Q: What does r2SCAN give for monoclinic strontium zinc tungstate?
A: The unit cell volume is 250.0 Å³ and the number of formula units Z is 2.

Task: estimate the PBEsol result for MgTeO₄ [No. 13].
Answer: unit cell volume 132.9 Å³, number of formula units Z 2 and volume per atom 11.08 Å³

Q: What does PET-OMat-S (machine-learned potential) give for NaBaSnBiO6 [F-43m]?
A: The conventional cell volume (Z = 4) is 593.3 Å³.

Task: estimate the r2SCAN result for ordered Zn₀.₅Hg₀.₅Se₀.₂₅Te₀.₇₅ [No. 156].
Answer: cell volume 244.2 Å³ and number of atoms in the cell 8

Task: estimate the r2SCAN+rVV10 result for RbBaBi [No. 194].
Answer: cell volume V (6 atoms) 248.3 Å³ and volume per atom 41.39 Å³

Task: estimate the PBEsol result for Ta₄Mo₅ [No. 164].
Answer: unit cell volume (9 atoms) 145.9 Å³ and volume per atom 16.22 Å³

Q: What does r2SCAN give for PdPtCuZn [No. 123]?
A: The unit cell volume is 108.8 Å³ and the number of atoms in the cell is 8.

Task: estimate the PBE result for PbSnPBi [R3m].
Answer: unit cell volume (hexagonal axes) 419.6 Å³ and number of formula units Z 3